DFT results

formula; space group; method; result
BaSrSi2; Pmc21; r2SCAN meta-GGA; "mean atoms-in-molecules (AIM) charge on Ba 1.08 e; mean atoms-in-molecules (AIM) charge on Sr 1.30 e; mean atoms-in-molecules (AIM) charge on Si -1.19 e"
Nb3AuC2; P63/mmc; r2SCAN meta-GGA; "mean atoms-in-molecules (AIM) charge on Nb 1.60 e; mean atoms-in-molecules (AIM) charge on Au -1.07 e; mean atoms-in-molecules (AIM) charge on C -1.87 e"
Zr4InGaN2; P-6m2; r2SCAN meta-GGA; "mean atoms-in-molecules (AIM) charge on Zr 1.52 e; mean atoms-in-molecules (AIM) charge on In -0.96 e; mean atoms-in-molecules (AIM) charge on Ga -1.16 e; mean atoms-in-molecules (AIM) charge on N -1.97 e"
Ni9Ga2Al; P4/mmm; r2SCAN meta-GGA; "mean atoms-in-molecules (AIM) charge on Ni -0.33 e; mean atoms-in-molecules (AIM) charge on Ga 0.46 e; mean atoms-in-molecules (AIM) charge on Al 2.05 e"
K6Sn3As5; Pmmn; r2SCAN+rVV10; "mean atoms-in-molecules (AIM) charge on K 0.76 e; mean atoms-in-molecules (AIM) charge on Sn 0.44 e; mean atoms-in-molecules (AIM) charge on As -1.17 e"
Ba2Au2In; Cmmm; r2SCAN meta-GGA; "mean atoms-in-molecules (AIM) charge on Ba 1.25 e; mean atoms-in-molecules (AIM) charge on Au -0.92 e; mean atoms-in-molecules (AIM) charge on In -0.65 e"
ZnNiHfO4; Imma; r2SCAN+U; "mean atoms-in-molecules (AIM) charge on Zn 1.34 e; mean atoms-in-molecules (AIM) charge on Ni 1.30 e; mean atoms-in-molecules (AIM) charge on Hf 2.68 e; mean atoms-in-molecules (AIM) charge on O -1.33 e"
Nb2RhZn; Pmmm; r2SCAN meta-GGA; "mean atoms-in-molecules (AIM) charge on Nb 0.76 e; mean atoms-in-molecules (AIM) charge on Rh -1.14 e; mean atoms-in-molecules (AIM) charge on Zn -0.38 e"
Y4W2Ge3C3; C2/c; r2SCAN meta-GGA; "mean atoms-in-molecules (AIM) charge on Y 1.66 e; mean atoms-in-molecules (AIM) charge on W 1.01 e; mean atoms-in-molecules (AIM) charge on Ge -1.01 e; mean atoms-in-molecules (AIM) charge on C -1.88 e"
Cs2CeS2Cl2; I4/mmm; r2SCAN+rVV10; "mean atoms-in-molecules (AIM) charge on Cs 0.85 e; mean atoms-in-molecules (AIM) charge on Ce 2.01 e; mean atoms-in-molecules (AIM) charge on S -1.08 e; mean atoms-in-molecules (AIM) charge on Cl -0.77 e"
Ag6ZnGa5; C2/m; r2SCAN meta-GGA; "mean atoms-in-molecules (AIM) charge on Ag -0.15 e; mean atoms-in-molecules (AIM) charge on Zn 0.22 e; mean atoms-in-molecules (AIM) charge on Ga 0.13 e"
C4H10Cl3N2O2U; P-1; r2SCAN+rVV10; "mean atoms-in-molecules (AIM) charge on N -1.39 e; mean atoms-in-molecules (AIM) charge on H 0.32 e; mean atoms-in-molecules (AIM) charge on U 2.24 e; mean atoms-in-molecules (AIM) charge on C 0.52 e; mean atoms-in-molecules (AIM) charge on O -1.27 e; mean atoms-in-molecules (AIM) charge on Cl -0.74 e"
SrLaAuTe2Se; Cmcm; r2SCAN+rVV10; "mean atoms-in-molecules (AIM) charge on Sr 1.51 e; mean atoms-in-molecules (AIM) charge on La 1.76 e; mean atoms-in-molecules (AIM) charge on Au -0.35 e; mean atoms-in-molecules (AIM) charge on Te -0.96 e; mean atoms-in-molecules (AIM) charge on Se -1.00 e"
Ga5Sn; Cmmm; r2SCAN meta-GGA; "mean atoms-in-molecules (AIM) charge on Ga -0.01 e; mean atoms-in-molecules (AIM) charge on Sn 0.03 e"
RbKTiO3; P21/m; r2SCAN meta-GGA; "mean atoms-in-molecules (AIM) charge on Rb 0.84 e; mean atoms-in-molecules (AIM) charge on K 0.84 e; mean atoms-in-molecules (AIM) charge on Ti 2.21 e; mean atoms-in-molecules (AIM) charge on O -1.30 e"
Fr3Hg2Cl2F5; I4/mmm; r2SCAN+rVV10; "mean atoms-in-molecules (AIM) charge on Fr 0.91 e; mean atoms-in-molecules (AIM) charge on Hg 1.20 e; mean atoms-in-molecules (AIM) charge on Cl -0.65 e; mean atoms-in-molecules (AIM) charge on F -0.77 e"
Cs2Cu2ZrS4; C222; r2SCAN+rVV10; "mean atoms-in-molecules (AIM) charge on Cs 0.80 e; mean atoms-in-molecules (AIM) charge on Cu 0.42 e; mean atoms-in-molecules (AIM) charge on Zr 1.92 e; mean atoms-in-molecules (AIM) charge on S -1.09 e"
C7H17Cl3NOTa; P-1; r2SCAN+rVV10; "mean atoms-in-molecules (AIM) charge on N -1.20 e; mean atoms-in-molecules (AIM) charge on H 0.03 e; mean atoms-in-molecules (AIM) charge on Ta 2.66 e; mean atoms-in-molecules (AIM) charge on C 0.15 e; mean atoms-in-molecules (AIM) charge on O -1.11 e; mean atoms-in-molecules (AIM) charge on Cl -0.64 e"
Pb5Ti5O14; P1; r2SCAN+U; "mean atoms-in-molecules (AIM) charge on Pb 1.26 e; mean atoms-in-molecules (AIM) charge on Ti 2.25 e; mean atoms-in-molecules (AIM) charge on O -1.25 e"
zinc blende manganese(II) sulfide; -; r2SCAN meta-GGA; "mean atoms-in-molecules (AIM) charge on Mn 1.22 e; mean atoms-in-molecules (AIM) charge on S -1.22 e"
Ca3BiTe4; I4/mmm; r2SCAN+rVV10; "mean atoms-in-molecules (AIM) charge on Ca 1.48 e; mean atoms-in-molecules (AIM) charge on Bi 0.50 e; mean atoms-in-molecules (AIM) charge on Te -1.24 e"
MgPdAl2; Pnma; r2SCAN meta-GGA; "mean atoms-in-molecules (AIM) charge on Mg 1.58 e; mean atoms-in-molecules (AIM) charge on Pd -3.68 e; mean atoms-in-molecules (AIM) charge on Al 1.05 e"
CaYGa4; P6/mmm; r2SCAN meta-GGA; "mean atoms-in-molecules (AIM) charge on Ca 1.41 e; mean atoms-in-molecules (AIM) charge on Y 1.66 e; mean atoms-in-molecules (AIM) charge on Ga -0.77 e"
Sn2BiTe; I41/amd; r2SCAN+rVV10; "mean atoms-in-molecules (AIM) charge on Sn 0.44 e; mean atoms-in-molecules (AIM) charge on Bi -0.25 e; mean atoms-in-molecules (AIM) charge on Te -0.62 e"
La2RuZn3; R-3m; r2SCAN meta-GGA; "mean atoms-in-molecules (AIM) charge on La 1.16 e; mean atoms-in-molecules (AIM) charge on Ru -1.03 e; mean atoms-in-molecules (AIM) charge on Zn -0.43 e"
TiNi9In2; P4/mmm; r2SCAN meta-GGA; "mean atoms-in-molecules (AIM) charge on Ti 1.45 e; mean atoms-in-molecules (AIM) charge on Ni -0.28 e; mean atoms-in-molecules (AIM) charge on In 0.54 e"
Ca2SnMoO6; P21/c; r2SCAN meta-GGA; "mean atoms-in-molecules (AIM) charge on Ca 1.60 e; mean atoms-in-molecules (AIM) charge on Sn 2.54 e; mean atoms-in-molecules (AIM) charge on Mo 2.29 e; mean atoms-in-molecules (AIM) charge on O -1.34 e"
Ca4CuAu3; Pmm2; r2SCAN meta-GGA; "mean atoms-in-molecules (AIM) charge on Ca 1.38 e; mean atoms-in-molecules (AIM) charge on Cu -1.01 e; mean atoms-in-molecules (AIM) charge on Au -1.50 e"
Ni2Rh; Cmcm; r2SCAN meta-GGA; "mean atoms-in-molecules (AIM) charge on Ni 0.13 e; mean atoms-in-molecules (AIM) charge on Rh -0.26 e"
Ta4Rh5Zn; P4/mmm; r2SCAN meta-GGA; "mean atoms-in-molecules (AIM) charge on Ta 1.14 e; mean atoms-in-molecules (AIM) charge on Rh -0.99 e; mean atoms-in-molecules (AIM) charge on Zn 0.39 e"
GaTaCl6; R-3; r2SCAN+rVV10; "mean atoms-in-molecules (AIM) charge on Ga 0.82 e; mean atoms-in-molecules (AIM) charge on Ta 2.60 e; mean atoms-in-molecules (AIM) charge on Cl -0.57 e"
Mn2RuSn; I-4m2; r2SCAN meta-GGA; "mean atoms-in-molecules (AIM) charge on Mn 0.49 e; mean atoms-in-molecules (AIM) charge on Ru -0.91 e; mean atoms-in-molecules (AIM) charge on Sn -0.08 e"